Computed values

## rhombohedral Cu₃VS₃Se (space group R3m)
MACE-MPA-0 (machine-learned potential) results
lowest zone-center optical phonon frequency (negative if imaginary): 84.21 1/cm

## Ba2AuSb (space group P4/mmm)
DFT-r2SCAN results
phonon-limited in-plane resistivity ρ_ab at 300 K: 169.0 uOhm cm
phonon-limited resistivity along the c axis at 300 K: 38.75 uOhm cm
electron-phonon coupling constant λ: 0.379
mean free path of electrons at 300 K: 5.569 nm